DFT results

Compound & Space group & System & Theory & Result \\
\hline
NaCSO$_{3}$Cl$_{3}$·H$_{2}$O & P2$_{1}$/c & - & r²SCAN+rVV10 & hole DOS effective mass 14 m₀; 300 K effective density of valence-band states N$_{V}$ 1.3e+21 per cm³; energy offset between the first and second valence bands 0.00 eV \\
SnZrLi$_{2}$Se$_{4}$ & P2/m & - & HSE06 hybrid DFT & calculated E$_{gap}$ 0.00 eV \\
C$_{11}$H$_{9}$ClO$_{4}$ & P2$_{1}$ & - & r²SCAN+rVV10 & Cl 3p electron count per atom (filled states) 5.0; centroid of the occupied Cl 3p PDOS (E$_{VBM}$ = 0) -3.84 eV \\
RhGeSe4 & C2/m & - & r²SCAN+rVV10 & nearest-neighbour bond length d(Rh–Se) 2.46 angstrom; nearest-neighbour bond length d(Ge–Se) 2.52 angstrom \\
C$_{12}$H$_{17}$NO$_{2}$S$_{4}$ & P$\bar{1}$ & - & r²SCAN+rVV10 & formation energy relative to the convex hull 190 meV per atom; E$_{coh}$ 4.44 eV/atom; crystal density 1.58 g cm⁻³ \\
tetragonal WSi$_{2}$(001)/cubic Ca$_{3}$SnO(100) interface & - & - & r²SCAN+rVV10 & minimum atom–atom distance between film and substrate 1.68 angstrom; interface dipole potential step ΔV 2.56 eV \\
ZnFr$_{4}$As$_{2}$ & R$\bar{3}$m & - & rVV10 & minimum optical phonon frequency ω$_{min}$ at the Γ point (imaginary modes negative) 23.61 cm-1 \\
α-Al$_{2}$O$_{3}$ & - & C–Zn complex (C$_{\mathrm{Al}}$–Zn$_{\mathrm{Al}}$) & HSE06 hybrid DFT & (0/-1) CTL above the VBM 5.19 eV; (0/-1) CTL below the CBM 2.92 eV; (-1/-2) CTL above the VBM 5.43 eV; (-1/-2) CTL below the CBM 2.67 eV \\